Computed values

Q: What does BLYP give for FeSnPb in Ima2, No. 46 (treated as non-magnetic)?
A: The density of states within about 0.4 eV of the Fermi level is 1.308 states/eV per atom.

Q: What does LDA give for Zn9Ni2Au in P4/mmm, No. 123?
A: The density of states within about 0.4 eV of the Fermi level is 0.307 states/eV per atom.

Q: What does LDA give for NbCoB2 in Pnma, No. 62?
A: The density of states within about 0.4 eV of the Fermi level is 0.546 states/eV per atom.

Q: What does PBEsol give for La2Pd4PtAu3Ag2 in Pm, No. 6?
A: The density of states within about 0.4 eV of the Fermi level is 0.353 states/eV per atom, the shear modulus (Hill average) is 50.04 GPa, the Young's modulus (Hill average) is 134.1 GPa, the highest zone-centre vibration of the computed cell is 256.1 cm⁻¹, the energy of mixing from LaPd2Pt2Ag and LaPd2Au2Ag in the Imm2 structure is -4.739 meV/atom and the Poisson's ratio (Hill average) is 0.340.

Q: What does r²SCAN+SOC give for copper on the magnesium site (12-fold site) in anticotunnite Mg2Si (1/16 substitution)?
A: The density of states within about 0.4 eV of the Fermi level is 0.216 states/eV per atom.

Task: estimate the r²SCAN+SOC result for tin on the thallium site in Hf2TlC MAX phase (1/8 substitution).
Answer: density of states within about 0.4 eV of the Fermi level 0.242 states/eV per atom

Task: estimate the MS-PBEl result for Ta3W6NbMo2 in Immm, No. 71.
Answer: density of states within about 0.4 eV of the Fermi level 0.469 states/eV per atom

Task: estimate the PBEsol result for lutetium on the scandium site in L21 ScCu2Ga (1/8 substitution).
Answer: density of states within about 0.4 eV of the Fermi level 0.348 states/eV per atom

Q: What does r2SCAN give for a neutral palladium vacancy in TaPdZn2 in P4/mmm, No. 123 (32 atoms/cell)?
A: The density of states within about 0.4 eV of the Fermi level is 0.427 states/eV per atom.

Task: estimate the r2SCAN result for Cr3Ir13 in Amm2, No. 38.
Answer: density of states within about 0.4 eV of the Fermi level 0.850 states/eV per atom, spin polarisation near the Fermi level 12.71 %, shear modulus (Hill average) 211.3 GPa, Young's modulus (Hill average) 518.3 GPa, Poisson's ratio (Hill average) 0.226 and longitudinal speed of sound in a polycrystal 5.501 km/s

Q: What does HSEsol give for Nb2Ag in P4/nmm, No. 129?
A: The density of states within about 0.4 eV of the Fermi level is 0.588 states/eV per atom.

Task: estimate the r2SCAN result for CaPd4In2 in I4/mcm, No. 140.
Answer: density of states within about 0.4 eV of the Fermi level 0.411 states/eV per atom

Task: estimate the PBEsol result for Zr5NbC5 in C2/m, No. 12 (+0.75% strain applied along the [001] axis).
Answer: density of states within about 0.4 eV of the Fermi level 0.334 states/eV per atom, energy relative to the unstrained cell 0.824 meV/atom and uniaxial stress, positive in tension 2.614 GPa

Task: estimate the HSE06 result for a neutral platinum vacancy (next to 7 Ni and 5 Pt) in Pt7Ni5 in P2/m, No. 10 (24 atoms/cell) (remark: doubtful: the cells may be in different spin or electronic states, so their differences needn't come from the stated change).
Answer: density of states within about 0.4 eV of the Fermi level 0.422 states/eV per atom, spin polarisation near the Fermi level -18.59 %, net spin moment of the cell 14.99 μB and largest spin moment on one atom 1.356 μB

Task: estimate the HSE12+SOC result for MgRhZn in Pm, No. 6.
Answer: density of states within about 0.4 eV of the Fermi level 0.193 states/eV per atom

Q: What does r2SCAN give for Ga5N2As2Sb in Cm, No. 8?
A: The density of states within about 0.4 eV of the Fermi level is 0.082 states/eV per atom.

Q: What does PBEsol give for TiTaNiAu in P4mm?
A: The density of states within about 0.4 eV of the Fermi level is 0.538 states/eV per atom.

Q: What does r2SCAN give for Hf3Rh6Zn2Ga in Immm, No. 71?
A: The density of states within about 0.4 eV of the Fermi level is 0.437 states/eV per atom.

Q: What does PBEsol give for RhAgP2O8 in C2/m (+1% biaxial strain in the (001) plane)?
A: The density of states within about 0.4 eV of the Fermi level is 0.514 states/eV per atom, the spin polarisation near the Fermi level is -0.43 % and the largest spin moment on one atom is 0.044 μB.

Q: What does BEEF-vdW give for YNi3Al4 in Im-3m, No. 229?
A: The density of states within about 0.4 eV of the Fermi level is 0.976 states/eV per atom and the highest zone-centre vibration of the computed cell is 420.9 cm⁻¹.

Task: estimate the LDA result for a neutral manganese-on-gallium antisite in Hf2Mn3Ga in R-3m, No. 166 (24 atoms/cell).
Answer: density of states within about 0.4 eV of the Fermi level 1.169 states/eV per atom and largest spin moment on one atom 0.015 μB

Q: What does PBEsol give for selenium on the sulfur site in Zr5Pb3S in P6_3/mcm, No. 193 (1/4 substitution)?
A: The density of states within about 0.4 eV of the Fermi level is 0.547 states/eV per atom.

Q: What does LDA give for Sn2Pt2S3Se5 in P3m1, No. 156?
A: The density of states within about 0.4 eV of the Fermi level is 0.174 states/eV per atom.

Q: What does r²SCAN+SOC give for a neutral zinc-on-iridium antisite in YIrZn in Cmcm, No. 63 (36 atoms/cell)?
A: The density of states within about 0.4 eV of the Fermi level is 0.465 states/eV per atom.